Calculated properties

Mg4ScRh5(110) [P4/mmm], t_film = 4.4 Å by DFT-r2SCAN -> ⟨d_NN⟩ 2.604 Å, z_max − z_min of the slab's atomic positions 3.059 Å, minimum nearest-neighbour distance 2.563 Å
Mg2HgZn2Se5 [I-4m2], paired Hg-on-Zn and Zn-on-Hg antisites, charge: 0 by r²SCAN+rVV10 -> swap energy ΔE_swap for two nearby atoms -0.04 eV